First-principles data

γ-MoNi3 by GGA-PBEsol → volume of the conventional unit cell 91.45 Å³, number of atoms in the cell 8, volume per atom 11.43 Å³
211 MAX phase Hf2AlC by GGA-PBEsol → unit cell volume (Z = 2) 130.2 Å³
HgCd7Te8 [F-43m] by r2SCAN+rVV10 → unit cell volume 2216 Å³, number of formula units Z 4
AgNO3 [R-3c] by CHGNet 0.3.0 (machine-learned potential) → unit-cell volume (hexagonal axes, 30 atoms) 311.1 Å³
filled skutterudite EuOs4Sb12 by HSE06 hybrid DFT → unit cell volume (34 atoms) 808.2 Å³, volume per atom 23.77 Å³
Ga5Al2P2As5 [R3m] by GFN1-xTB (tight binding) → conventional cell volume (hexagonal axes) 962.7 Å³, number of formula units Z 3, volume per atom 22.92 Å³
CsCu2Br3 [No. 63] by revPBE → cell volume V 861.6 Å³, number of formula units Z 4
Li3InTe2I2 [No. 166] by r2SCAN+rVV10 → volume of the unit cell (hexagonal axes, 24 atoms) 641.3 Å³
ZrTe2O8 [No. 15] by r2SCAN meta-GGA → conventional cell volume (Z = 4) 551.8 Å³, volume per atom 12.54 Å³
rhombohedral tungsten disulfide by GFN1-xTB (tight binding) → volume of the conventional unit cell (hexagonal axes) 152.5 Å³, number of atoms in the cell 9
HfSn2SiO8 [No. 35] by GGA-PBEsol → unit cell volume (Z = 2) 265.9 Å³
HoRh2 [Fd-3m] by HSE06 hybrid DFT → unit cell volume 411.8 Å³, number of formula units Z 8, volume per atom 17.16 Å³